{"compound": "Pd", "system": "at 10 GPa", "method": "PBEsol", "electron-phonon coupling constant λ": 0.318, "electrons' mean free path at 300 K [nm]": 8.607}